| formula | space group | case | theory | result |
|---|---|---|---|---|
| LuTiO3Cl | C2/m | at 300 K | DFT (r2SCAN) | median vg of heat-carrying phonons along the direction of lowest κ 1.7 km s⁻¹; median phonon lifetime (heat-carrying modes, minimum-κ direction) 14 ps |
| MoOF3 (molybdenum oxytrifluoride) | #8 | at a temperature of 300 K | r2SCAN+U+rVV10 | median vg of heat-carrying phonons along the direction of lowest κ 1.5 km s⁻¹; median phonon lifetime (heat-carrying modes, minimum-κ direction) 5.3 ps |
| MnHfBr6 | #163 | at a temperature of 300 K | r2SCAN+U+rVV10 | median vg of heat-carrying phonons along the κ_max direction 1.1 km s⁻¹; τ_median of heat carriers along the axis of largest κ 8.9 ps |
| CaO (calcium oxide) | #194 | at a temperature of 600 K | DFT (r2SCAN) | median vg of heat-carrying phonons along the κ_max direction 3.8 km s⁻¹; τ_median of heat carriers along the axis of largest κ 6.8 ps |
| PtSnSe4 | P2/m | at 300 K | r2SCAN+rVV10 | median vg of heat-carrying phonons along the κ_max direction 2.1 km s⁻¹; τ_median of heat carriers along the axis of largest κ 21 ps |
| FeNbTe3 | #11 | at a temperature of 600 K | r2SCAN+rVV10 | median vg of heat-carrying phonons along the direction of lowest κ 0.97 km s⁻¹; median phonon lifetime (heat-carrying modes, minimum-κ direction) 30 ps |
| AgP3O9 | C2221 | at 300 K | DFT (r2SCAN) | κ-weighted median phonon speed 2.4 km s⁻¹ |
| 2H ε-gallium selenide | - | at a temperature of 600 K | r2SCAN+rVV10 | median vg of heat-carrying phonons along the κ_max direction 1.9 km s⁻¹; τ_median of heat carriers along the axis of largest κ 22 ps |
| CaBiSbO6 | P-31c | at 300 K | DFT (r2SCAN) | median vg of heat-carrying phonons along the κ_max direction 2.4 km s⁻¹; τ_median of heat carriers along the axis of largest κ 15 ps |
| RuO2F | Pnna | at 300 K | DFT (r2SCAN) | median vg of heat-carrying phonons along the direction of lowest κ 1.6 km s⁻¹; median phonon lifetime (heat-carrying modes, minimum-κ direction) 18 ps |
| tetragonal Ba2YCu3O6 | - | at a temperature of 300 K | DFT (r2SCAN) | median vg of heat-carrying phonons along the κ_max direction 2.0 km s⁻¹; τ_median of heat carriers along the axis of largest κ 4.9 ps |
| WMo3Te2Se6 | P3m1 | at 300 K | r2SCAN+rVV10 | median vg of heat-carrying phonons along the direction of lowest κ 1.4 km s⁻¹; median phonon lifetime (heat-carrying modes, minimum-κ direction) 150 ps |